We ran SevenNet-0 (machine-learned potential) on LaYO3 (P3m1, trigonal) and found that its cell volume V (5 atoms) is 76.49 Å³.
When Mn3N (P-6m2, hexagonal) is calculated with r2SCAN, the conventional cell volume is 36.18 Å³ and the number of formula units Z is 1.
We ran PBEsol on GeSi5C5Sn (Pm, monoclinic) and found that its volume of the conventional unit cell (12 atoms) is 149.0 Å³.
We ran r²SCAN+rVV10 on LiYMo3O8 (P3m1) and found that its unit cell volume (13 atoms) is 148.5 Å³.
We ran r2SCAN on Sn2SiSe2S2 (Cm, monoclinic) and found that its unit-cell volume is 404.5 Å³ and its number of atoms in the cell is 14.
When GaAl3AsSb3 (P3m1) is calculated with PBEsol, the unit cell volume is 220.3 Å³ and the number of atoms in the cell is 8.
When Ti2FeCoAl8 (I4/mmm) is calculated with HISS, the unit-cell volume is 345.5 Å³, the number of formula units Z is 2 and the volume per atom is 14.40 Å³.
When Zn2Te3O8 (C2/c) is calculated with PBE, the cell volume V is 814.8 Å³, the number of formula units Z is 4 and the volume per atom is 15.67 Å³.
We ran PBEsol on HfZr3Se8 (P-43m, cubic) and found that its unit cell volume is 277.6 Å³, its number of atoms in the cell is 12 and its volume per atom is 23.14 Å³.
When NbNi3Si4 (R3, rhombohedral) is calculated with r2SCAN, the unit cell volume (hexagonal axes, Z = 3) is 302.3 Å³ and the volume per atom is 12.60 Å³.
When IrPt3Si4 (Pm, monoclinic) is calculated with PBE, the unit cell volume (8 atoms) is 121.1 Å³ and the volume per atom is 15.14 Å³.
When LiHgPuO5 (C2/c, monoclinic) is calculated with r2SCAN, the cell volume is 468.5 Å³ and the number of atoms in the cell is 32.
When Ca2ZnF8 (P-1, triclinic) is calculated with r2SCAN, the cell volume (11 atoms) is 146.3 Å³.
We ran r²SCAN+U+rVV10 on FeSb3O6 (R3c, rhombohedral) and found that its unit cell volume (hexagonal axes, Z = 6) is 1114 Å³.
We ran PBE on zincochromite (ZnCr2O4) and found that its unit cell volume (Z = 8) is 588.6 Å³ and its volume per atom is 10.51 Å³.
When BaV2O5(SeO3) (Pnma, orthorhombic) is calculated with r²SCAN+rVV10, the unit-cell volume is 660.5 Å³ and the number of atoms in the cell is 48.
When CaPuO4 (R-3m, rhombohedral) is calculated with PBEsol, the volume of the conventional unit cell (hexagonal axes) is 220.6 Å³ and the number of atoms in the cell is 18.
When VAl2 (I4/mmm, tetragonal) is calculated with r2SCAN (remark: not the ground state), the cell volume is 87.75 Å³ and the number of atoms in the cell is 6.
When CsCoCl3·2H2O (Pcca) is calculated with r²SCAN+U, the cell volume is 730.4 Å³ and the number of formula units Z is 4.
When TlV3O6(SeO3)2 (P63, hexagonal) is calculated with r²SCAN+rVV10, the cell volume V (Z = 2) is 487.1 Å³ and the volume per atom is 13.53 Å³.
We ran HSE06 on Cu2In2SeS3 (C2, monoclinic) and found that its conventional cell volume is 357.3 Å³ and its number of atoms in the cell is 16.
We ran PBE on LiGeBr3 (R-3, rhombohedral) and found that its unit-cell volume (hexagonal axes, 30 atoms) is 848.7 Å³.
When MoC (Cmcm, orthorhombic) is calculated with PET-MAD-S 1.6 (machine-learned potential), the volume of the unit cell (8 atoms) is 90.66 Å³.
When IrIn2 (Fm-3m, cubic) is calculated with r2SCAN, the cell volume is 257.1 Å³ and the number of atoms in the cell is 12.
When half-Heusler ScRhTe is calculated with HSE06, the cell volume is 244.5 Å³ and the number of formula units Z is 4.
When Ba3O2Br2 (C2/m) is calculated with r²SCAN+rVV10, the cell volume V is 414.0 Å³, the number of formula units Z is 2 and the volume per atom is 29.57 Å³.
We ran PBEsol on PtCu2 (I4/mmm, tetragonal) and found that its unit cell volume is 75.48 Å³ and its number of formula units Z is 2.
When GeSi3O8 (C2/m) is calculated with PBE, the unit cell volume is 202.9 Å³ and the number of formula units Z is 2.
When LuBi2N3 (Immm, orthorhombic) is calculated with PBE, the unit-cell volume (12 atoms) is 191.7 Å³.
When NbGe2Sb (R3m, rhombohedral) is calculated with PET-OMat-S (machine-learned potential) (remark: doubtful: it relaxed to a cell whose proportions differ from the given one's by over 8%), the cell volume V (hexagonal axes, Z = 3) is 255.3 Å³.
We ran r2SCAN on YGeTe3 (P21/c, monoclinic) and found that its volume of the unit cell (Z = 4) is 636.6 Å³ and its volume per atom is 31.83 Å³.
When cubic TiO2 (Fm-3m, cubic) is calculated with r²SCAN+rVV10, the unit cell volume (Z = 4) is 110.1 Å³.